crystal; space group; functional; mean electron mass [electron masses]
FrKI2; R-3m; HSE06; 0.33